Simulation summary

lead actinium copper fluoride (PbAcCu2F8) [I-4]
functional: r2SCAN+U
Cu-projected spin moment magnitude from a calculation with spin-orbit coupling: 0.42 Bohr magnetons
total spin magnetic moment with spin-orbit coupling: 0.99 μB per formula unit

Np3Te4 [I-43d]
functional: r2SCAN+rVV10
Np-projected spin moment magnitude from a calculation with spin-orbit coupling: 3.86 Bohr magnetons
total spin magnetic moment with spin-orbit coupling: 12.61 μB per formula unit

Eu2YbSbO6 [P21/c]
functional: DFT (r2SCAN)
Eu-projected spin moment magnitude from a calculation with spin-orbit coupling: 6.54 Bohr magnetons
Yb-projected spin moment magnitude from a calculation with spin-orbit coupling: 0.43 Bohr magnetons
total spin magnetic moment with spin-orbit coupling: 13.07 μB per formula unit

thallium silver cerium bromide (TlAg2CeBr6) [R3]
functional: r2SCAN+U
Ce-projected spin moment magnitude from a calculation with spin-orbit coupling: 1.00 Bohr magnetons
total spin magnetic moment with spin-orbit coupling: 0.99 μB per formula unit